Ag₂TiO₃ (silver titanate) (space group P6₃cm), temperature: 300
functional: Boltzmann equation in the hybrid HSE06
mean phonon thermal conductivity at 300 K from Boltzmann transport with the HSE06 hybrid functional: 2.05 W/(m·K)
HSE06-BTE phonon thermal conductivity at 300 K, minimised over all directions: 1.95 W/(m·K)
ratio of largest to smallest principal lattice thermal conductivity at 300 K from the phonon Boltzmann equation at the HSE06 level: 1.15
average fractional linewidth Γ/ω at T = 300 K from the HSE06 phonon BTE: 3.90 %
off-diagonal fraction κOD/κL at 300 K from phonon Boltzmann transport at the HSE06 level: 21.85 %

β-silicon nitride (space group P6₃/m), temperature: 300, grain: 1
functional: Boltzmann equation in the hybrid HSE06
mean phonon thermal conductivity at 300 K from Boltzmann transport with the HSE06 hybrid functional: 200.33 W/(m·K)
HSE06-BTE phonon thermal conductivity at 300 K, minimised over all directions: 137.87 W/(m·K)
ratio of largest to smallest principal lattice thermal conductivity at 300 K from the phonon Boltzmann equation at the HSE06 level: 2.36
average fractional linewidth Γ/ω at T = 300 K from the HSE06 phonon BTE: 0.17 %
off-diagonal fraction κOD/κL at 300 K from phonon Boltzmann transport at the HSE06 level: 0.10 %
average lattice thermal conductivity at 300 K for a grain size of 1 nm (BTE, HSE06): 2.72 W/(m·K)
experiment: thermal conductivity 0.3 W/(cm K) (β, ceramic, 298 K, hot-pressed)

La2Sn2O7 (space group Fd-3m), temperature: 300
functional: Boltzmann equation in the hybrid HSE06
mean phonon thermal conductivity at 300 K from Boltzmann transport with the HSE06 hybrid functional: 6.53 W/(m·K)
HSE06-BTE phonon thermal conductivity at 300 K, minimised over all directions: 6.53 W/(m·K)
ratio of largest to smallest principal lattice thermal conductivity at 300 K from the phonon Boltzmann equation at the HSE06 level: 1.00
average fractional linewidth Γ/ω at T = 300 K from the HSE06 phonon BTE: 2.34 %
off-diagonal fraction κOD/κL at 300 K from phonon Boltzmann transport at the HSE06 level: 6.87 %

monoclinic copper germanium sulfide, temperature: 300
functional: Boltzmann equation in the hybrid HSE06
mean phonon thermal conductivity at 300 K from Boltzmann transport with the HSE06 hybrid functional: 3.88 W/(m·K)
HSE06-BTE phonon thermal conductivity at 300 K, minimised over all directions: 3.50 W/(m·K)
ratio of largest to smallest principal lattice thermal conductivity at 300 K from the phonon Boltzmann equation at the HSE06 level: 1.27
average fractional linewidth Γ/ω at T = 300 K from the HSE06 phonon BTE: 4.27 %
experiment: thermal conductivity 1.2 W/(m K) (polycrystal, 298 K)